Ni2ZnSi (space group Fm-3m) was studied in r2SCAN, where its volume of the conventional unit cell equals 177.9 Å³ and its number of atoms in the cell equals 16. Within PBEsol, NiAgPt2Si4 (space group #6) is found to have a volume of the conventional unit cell (Z = 1) of 116.1 Å³. Within r2SCAN0, BaEr2ZnO5 (space group Pnma) is found to have a volume of the conventional unit cell of 478.4 Å³ and a number of formula units Z of 4. Mn7BiO12 (space group #8) was studied in r2SCAN+U, where its volume of the conventional unit cell (40 atoms) equals 420.4 Å³. Within HSE12s, NiAs-type AlP is found to have a volume of the conventional unit cell (4 atoms) of 63.28 Å³ and a volume per atom of 15.82 Å³. Within r2SCAN+U, Mo8InY7F48 (space group #148) is found to have a volume of the conventional unit cell (hexagonal axes, 192 atoms) of 3220 Å³ and a volume per atom of 16.77 Å³. Within HSE06, Li3Au4 (space group #71) is found to have a volume of the conventional unit cell (14 atoms) of 219.2 Å³. Within r2SCAN+rVV10, PtMnO4 (space group #2) is found to have a volume of the conventional unit cell (Z = 1) of 65.89 Å³. Sn4MoBa12P10Cl (space group #1) was studied in r2SCAN+rVV10, where its volume of the conventional unit cell (Z = 1) equals 899.6 Å³. Within r2SCAN, Sn2ZnMgAs4 (space group #5) is found to have a volume of the conventional unit cell of 423.1 Å³ and a number of atoms in the cell of 16. Within MACE-MPA-0 (machine-learned potential), Al3GaP3As (space group #156) is found to have a volume of the conventional unit cell (8 atoms) of 171.7 Å³. Ir2Ag5 (space group C2/m) was studied in r2SCAN+rVV10, where its volume of the conventional unit cell (14 atoms) equals 226.9 Å³. Within r2SCAN+D3(BJ), 1T-SnS2 is found to have a volume of the conventional unit cell (Z = 1) of 68.85 Å³. PdCoF6 (space group #148) was studied in r2SCAN+U, where its volume of the conventional unit cell (hexagonal axes, 24 atoms) equals 289.9 Å³. AlInAg2SSe3 (space group #1) was studied in HSE06, where its volume of the conventional unit cell equals 204.2 Å³ and its number of formula units Z equals 1. Within SOGGA, InMgAsSe (space group #160) is found to have a volume of the conventional unit cell (hexagonal axes) of 326.6 Å³ and a number of atoms in the cell of 12. Within r2SCAN+rVV10+SOC, TlCaI3 (space group #11) is found to have a volume of the conventional unit cell (Z = 2) of 407.8 Å³. Fe2KRbS4 (space group #5) was studied in r2SCAN+rVV10, where its volume of the conventional unit cell equals 402.2 Å³ and its number of formula units Z equals 2. α′-FeCo was studied in PBE, where its volume of the conventional unit cell (Z = 1) equals 22.95 Å³ and its volume per atom equals 11.47 Å³. Within r2SCAN, ZrCo2P2 (space group I4/mmm) is found to have a volume of the conventional unit cell of 127.4 Å³ and a number of formula units Z of 2. Within MACE-MPA-0 (machine-learned potential), Li4IrO4 (space group I4/m) (remark: not the ground state; doubtful: it relaxed to a cell whose proportions differ from the given one's by over 8%) is found to have a volume of the conventional unit cell of 193.0 Å³ and a number of atoms in the cell of 18. ordered Hf0.5Zr0.5O2 (space group #119) was studied in MACE-MPA-0 (machine-learned potential), where its volume of the conventional unit cell equals 175.6 Å³, its number of atoms in the cell equals 12 and its volume per atom equals 14.63 Å³. Within PET-OMAD-S (machine-learned potential), GaSbP6 (space group #160) is found to have a volume of the conventional unit cell (hexagonal axes) of 452.2 Å³ and a number of atoms in the cell of 24. La2H4S (space group R-3m) was studied in r2SCAN, where its volume of the conventional unit cell (hexagonal axes, 21 atoms) equals 308.9 Å³. Within r2SCAN, Ba4Pm2Cu5TaO14 (space group P4/mbm) is found to have a volume of the conventional unit cell (52 atoms) of 733.2 Å³. RaTe3 (space group P-421m) was studied in PBEsol, where its volume of the conventional unit cell (8 atoms) equals 276.5 Å³. Within HSEsol, Cs2GeCl6 (space group #225) is found to have a volume of the conventional unit cell of 1074 Å³ and a number of atoms in the cell of 36. GaCdI3 (space group #162) was studied in r2SCAN+rVV10, where its volume of the conventional unit cell (10 atoms) equals 439.3 Å³. CuCa2PbSi2O8 (space group #164) was studied in revTPSS, where its volume of the conventional unit cell equals 171.2 Å³ and its number of formula units Z equals 1. Within N12, K2H4CoTe2O10 (space group #2) is found to have a volume of the conventional unit cell (Z = 1) of 253.2 Å³ and a volume per atom of 13.32 Å³. In4GaP2Sb3 (space group C2) was studied in r2SCAN, where its volume of the conventional unit cell equals 479.6 Å³ and its number of atoms in the cell equals 20. Within r2SCANh, Sr3Zr4VAs8O32 (space group #5) is found to have a volume of the conventional unit cell (96 atoms) of 1371 Å³.